formula  symmetry  method  result
orthorhombic YTeI  Pmmn  r²SCAN+rVV10  electron effective mass along [010] 0.63 m₀; m_e* along a 0.68 m₀; conduction-band effective mass along c 1.2 m₀
RbSrSiO3(OH)  P21  r2SCAN  effective electron mass at 15° to the c direction 0.45 m₀; electron effective mass along [010] 0.46 m₀; electron effective mass at 15° from the normal to the bc plane 0.52 m₀